DFT results

Calculations on an As_Ga center in amorphous In0.1429Ga0.1429Zn0.1429O0.5714 (mean over sites) with HSE06 (remark: this method missed its lab check; a learned potential made the glass; only 3 of 6 sites gave a value) yield an ε_vert(-1→0) − E_VBM of 1.83 eV and a vertical charge transition level below the CBM, charge -1 to 0 of 0.94 eV. Calculations on tetragonal Ag2Sr2SeSF2 in P4mm with r2SCAN yield a refractive index for light polarized perpendicular to the c axis of 2.291 and a nc of 2.043. Calculations on tetragonal RhNiLaGe2 in P4/nmm with r2SCAN yield a Fermi-level density of states of 0.38 per eV per atom. With r2SCAN+rVV10, we obtain for Cd2AsBr in I-42d an E above hull of 48 meV atom⁻¹, a cohesive energy (E_coh) of 2.24 eV/atom and a theoretical density of 5.15 g/cm3. Calculations on cubic Al3InAs4 in P-43m with r2SCAN yield a dimensionless Fröhlich coupling strength for electrons of 0.323, a binding energy of the electron polaron of 13 meV, a dimensionless Fröhlich hole–phonon coupling constant of 0.340, a hole polaron stabilization energy of 14 meV and an effective LO phonon energy ħω_LO of 40 meV. With r2SCAN+U, we obtain for orthorhombic TiFeO3 in Cmcm a formation energy per atom of -2.52 eV/atom. As measured, TiFeO3 (ilmenite, R-3) has a formation enthalpy of -1239 kJ/mol, or -2.5688 eV/atom (298 K). Calculations on hexagonal AgTlSO4 in P63 with r2SCAN + SOC yield a magnitude of the valence-band spin splitting of 4 meV, a conduction-band spin splitting of 0.00 meV and a spin-splitting parameter α of the conduction band of 0.06 eV Å. Calculations on a Fe3C(010)/Ru(0001) stack with r2SCAN+rVV10 yield an ideal work of separation (W_sep) of 5.08 J/m^2, a minimum interfacial distance of 2.45 Å and a contact potential difference Φ(Fe3C) − Φ(Ru) of -0.760 eV. With r2SCAN+rVV10, we obtain for rhombohedral U3Rb3GeSe8 in R-3m a minimum U–Se interatomic distance of 2.86 Å, a minimum Ge–Se interatomic distance of 2.87 Å and a minimum Rb–Se interatomic distance of 3.40 Å. With r2SCAN, we obtain for Y2Ru5ZnB2 in P4/mbm an ωp of 3.67 eV, a r.m.s. Fermi speed of 2.93 ×10⁵ m/s, a resistivity–mean free path product (ρλ) of 12.6 ×10⁻¹⁶ Ω m², a minimum plasma frequency of 2.51 eV, a highest plasma frequency ωp in any direction of 5.27 eV and a ρλ product along the best axis of 6.91 ×10⁻¹⁶ Ω m². With r2SCAN, we obtain for grossite (Al4CaO7) an average electron effective mass of 0.47 m0. Calculations on monoclinic V2ZnBa2O8 in P21/c with PBEsol yield a formation energy per atom of -2.66 eV/atom. Calculations on PdBe2 in I4/mmm with r2SCAN yield a formation energy per atom of -0.35 eV/atom. Calculations on D019 SnMn3 with r2SCAN yield a lowest zone-center optical phonon frequency (negative if imaginary) of 100.3 1/cm. With PBEsol, we obtain for a (001) film of Ta3GeSi5 (about 13 Å thick ({0001} on the underlying hexagonal axes)) a unit-cell parameter a of 4.791 Å, a unit cell dimension b of 8.311 Å, a nearest-neighbor distance averaged over all atoms of 2.576 Å and an out-of-plane distance between the outermost atoms of 11.31 Å. With r2SCAN, we obtain for rhombohedral SnCu4P10 (01-12) in R3m (outermost layer a half-occupied layer of CuP2, subsurface Cu2P2 and, on the other side, outermost layer a half-occupied layer of CuP2, subsurface Sn) a mean surface energy γ of 1.01 J/m^2 and a mean direction-averaged surface stress (tensile positive) of 0.2 N/m. With r2SCAN, we obtain for orthorhombic Ag2Sc7Te2 in Imm2 a total spin magnetization with SOC of 2.11 μB per formula unit. With r2SCAN+rVV10, we obtain for a Ca3PN(110)/RbTbSe2(10-14) stack an ideal work of separation (W_sep) of 0.49 J/m^2, a minimum interfacial distance of 2.92 Å and an interface dipole barrier of -0.44 eV. With r2SCAN with HSE06 band edges, we obtain for Er3Si5 on Si(001), with segregated Te (remark: this method failed its lab check; 4f levels left out) an electron Schottky barrier of 0.43 eV and a hole Schottky barrier of 0.69 eV. With PBEsol, we obtain for the neutral P self-interstitial in hexagonal CuNiSr2P2 in P-6m2 (24-atom cell, from the pure elements) a formation energy of 0.78 eV. With HSE06, we obtain for Lu substituting for Nb in InNbO4 in P2/c (25% Lu) a calculated width of the largest electronic gap close to EF of 2.909 eV, a calculated energy gap between occupied and unoccupied states of 1.540 eV, a net magnetic moment of the simulation cell (spin only) of 2 μB and a highest spin magnetic moment among all atomic sites of 0.788 μB. Calculations on orthorhombic V2Hf2CN2 in Imm2 with BEEF-vdW yield a volume per atom of 11.9 Å³ per atom. With r2SCAN, we obtain for tetragonal AuNi in P4/nmm a volume per atom of 14.1 Å³ per atom. Calculations on conduction electrons in orthorhombic WSnO4 in Pnna with r2SCAN + SOC yield a thermoelectric power (TEP) at 900 K with doping of 1e+18 per cubic centimetre of -720 μV K⁻¹, a thermoelectric power (TEP) at 900 K with doping of 1e+19 per cubic centimetre of -528 μV K⁻¹, a thermoelectric power (TEP) at 900 K with doping of 1e+20 per cubic centimetre of -330 μV K⁻¹ and a thermoelectric power (TEP) at 900 K with doping of 1e+21 per cubic centimetre of -137 μV K⁻¹.